Simulation summary

Crystal & Symmetry & System & Functional & Lattice thermal conductivity within one 100 nm grain (a) [W/(m K)] & Lattice thermal conductivity within one 100 nm grain (b) [W/(m K)] & Lattice thermal conductivity within one 100 nm grain (c) [W/(m K)] \\
\hline
NaNdS2 & R-3m & at 300 K & r²SCAN & 3.2 & 3.2 & 0.97 \\